Calculated properties

Formula, Space group, Theory, Remark, Mixing energy relative to V3Sn and V3Ge in the Pm-3n structure [meV/atom]
ordered V3Sn0.5Ge0.5, "Pm-3, #200", LDA, doubtful: it includes the strain energy of another functional's geometry, 13.93